{"compound": "PdSn", "space_group": "Pnma", "method": "DFT (r2SCAN)", "D(E) averaged from about 0.2 eV below to about 0.2 eV above E_F [states/eV per atom]": 0.230}
{"compound": "FeCoNi2", "space_group": "P4/mmm", "method": "DFT (r2SCAN)", "D(E) averaged from about 0.2 eV below to about 0.2 eV above E_F [states/eV per atom]": 0.593, "Fermi-surface average of v_F [10⁵ m/s]": 3.997, "spin polarisation of the electronic states near the Fermi level [%]": -53.15, "largest on-site spin moment [Bohr magnetons]": 3.044}
{"compound": "ScSbSeTe2", "space_group": "R-3m", "method": "r2SCAN+D3(BJ)", "D(E) averaged from about 0.2 eV below to about 0.2 eV above E_F [states/eV per atom]": 0.128}
{"compound": "ZrTaZn4", "space_group": "F-43m", "method": "SCAN+rVV10", "D(E) averaged from about 0.2 eV below to about 0.2 eV above E_F [states/eV per atom]": 0.932}